Task: estimate the r2SCAN+rVV10 result for Ac$_{4}$IrBr$_{5}$ [Immm].
Answer: V/N 35 Å3/atom

Q: What does r²SCAN give for NbCo$_{3}$In$_{2}$ [P4/mmm]?
A: The V/N is 15 Å3/atom.

Q: What does GGA-PBEsol give for Ti$_{2}$Cu$_{5}$Ni$_{5}$ [Pmma] (SL with (m, n) = (2, 2))?
A: The V/N is 12 Å3/atom.

Task: estimate the r2SCAN+rVV10 result for HfGe$_{2}$F$_{8}$ [C2/m].
Answer: V/N 15 Å3/atom